DFT results

## rutile palladium dioxide
r²SCAN results
remark: the magnetic order is undecided
net magnetic moment: 0.14 μB/formula unit

## Dy3Al5O12 in Ia-3d
HSE06+D3 results
remark: 4f moments left out
net magnetic moment: 0.00 μB/formula unit

## ScCrF5 in P21/c, #14
r2SCAN+U results
remark: the magnetic order is undecided
net magnetic moment: 4.00 μB/formula unit

## Heusler Pd2MnSb in Fm-3m, #225
r²SCAN results
net magnetic moment: 4.46 μB/formula unit

## SrTaSO7 in P1
r²SCAN results
net magnetic moment: 0.00 μB/formula unit

## Ni2ZrTe3 in P21/m
r2SCAN+rVV10 results
net magnetic moment: 0.77 μB/formula unit

## ReWSe4 in P-6m2
PBE+D3(BJ) results
net magnetic moment: 0.38 μB/formula unit

## Ce3InO in Pm-3m
r2SCAN+rVV10 results
remark: another spin order may be lower
net magnetic moment: 3.14 μB/formula unit